Calculated properties

Within HSE06 hybrid DFT, a (10-10)-oriented AuTi<sub>6</sub>As<sub>2</sub> surface in #189 (18.2 Å thick) is found to have a density of states within about 0.2 eV of the Fermi energy of 0.655 states/eV per atom.
Au<sub>2</sub>BaSiS<sub>4</sub> in #23 was studied in r2SCAN + SOC, where its a-axis electrical conductivity per relaxation time σ/τ of the undoped material at 600 K equals 4.6e-05 ×10¹⁸ per Ω m s, its a-axis electrical conductivity per relaxation time σ/τ of the undoped material at 900 K equals 0.0033 ×10¹⁸ per Ω m s, its undoped conductivity σ along lattice vector b divided by scattering time τ at 600 K equals 5.8e-05 ×10¹⁸ per Ω m s, its undoped conductivity σ along lattice vector b divided by scattering time τ at 900 K equals 0.0039 ×10¹⁸ per Ω m s, its intrinsic c-axis conductivity per unit relaxation time (σ<sub>c</sub>/τ) at T = 600 K equals 4.7e-05 ×10¹⁸ per Ω m s and its intrinsic c-axis conductivity per unit relaxation time (σ<sub>c</sub>/τ) at T = 900 K equals 0.0033 ×10¹⁸ per Ω m s.
The (111) surface of Tl2PtCl6 in Fm-3m (ending in TlCl3 over Pt, from the bulk band edges) was studied in HSE06 hybrid DFT, where its conduction band minimum below the vacuum level equals 4.97 eV.
Within HSE06 hybrid DFT, Li<sub>2</sub>FeVP<sub>2</sub>O<sub>8</sub>F<sub>2</sub> in #2 is found to have a max. abs. magnetic moment per Fe atom (within atomic spheres) of 4.11 μB and a max. abs. magnetic moment per V atom (within atomic spheres) of 1.53 μB.
Within Boltzmann equation in the hybrid HSE06, copper(II) chromite in #141 (temperature: 300) is found to have a HSE06 mean relative line width of the phonon modes at 300 K from the Peierls-Boltzmann equation of 2.20 % and a coherence (tunnelling) conductivity normalised to total κ<sub>L</sub> at 300 K (HSE06 + BTE) of 7.00 %.
Within band alignment in G0W0 (on r2SCAN's bands), a (110)-oriented Zn<sub>2</sub>CdMgSe<sub>4</sub> surface in #121 (remark: from the mean of two faces 0.3 eV apart) is found to have an ionisation energy of the most stable surface (G₀W₀) of 7.09 eV and an E<sub>vac</sub> − E<sub>CBM</sub> (G_0W_0) of 4.27 eV.
Within r2SCAN meta-GGA, Ni<sub>2</sub>YAsN in #63 is found to have a plasma frequency ω<sub>p</sub> of 3.55 eV, a Fermi velocity v<sub>F</sub> (rms) of 3.27 ×10⁵ m/s, a resistivity–mean free path product (ρλ) of 14.1 ×10⁻¹⁶ Ω m², a smallest principal plasma frequency of 3.15 eV, a maximum plasma energy ħω_p of 3.78 eV and a product of resistivity and electron mean free path along the most favourable axis of 13.0 ×10⁻¹⁶ Ω m².
Sc<sub>2</sub>La<sub>2</sub>Ge<sub>2</sub>N in #139 was studied in r2SCAN meta-GGA (remark: doubtful: the average over energy may be far from the value at the Fermi level itself, and can even change the other way), where its density of states within about 0.4 eV of the Fermi energy equals 0.629 states/eV per atom.
Conduction electrons in PdF2-type magnesium fluoride was studied in r2SCAN + SOC, where its Seebeck coefficient (1e+18 cm⁻³ doping, 900 K) equals -550 μV K⁻¹, its Seebeck coefficient (1e+19 cm⁻³ doping, 900 K) equals -354 μV K⁻¹ and its Seebeck coefficient (1e+20 cm⁻³ doping, 900 K) equals -169 μV K⁻¹.
ordered Hf<sub>0.5</sub>Zr<sub>0.5</sub>Si in #123 (+2% [100] uniaxial strain) was studied in r2SCAN meta-GGA, where its calculated energy band gap equals 0.00 eV.
Within r2SCAN + SOC, p-type transport in NaAuI<sub>4</sub>O<sub>12</sub> in #1 (remark: The holes are so heavy that they may hop rather than move in bands, which the calculation assumes) is found to have a Seebeck coefficient (1e+18 cm⁻³ doping, 300 K) of 726 μV K⁻¹, a Seebeck coefficient (1e+19 cm⁻³ doping, 300 K) of 528 μV K⁻¹, a Seebeck coefficient (1e+20 cm⁻³ doping, 300 K) of 330 μV K⁻¹ and a Seebeck coefficient (1e+21 cm⁻³ doping, 300 K) of 135 μV K⁻¹.
Within r2SCAN meta-GGA, RhSc<sub>6</sub>Te<sub>2</sub> in #189 is found to have a mean Bader charge on scandium atoms of 1.23 e, a mean Bader charge on rhodium atoms of -3.52 e and a mean Bader charge on tellurium atoms of -1.92 e.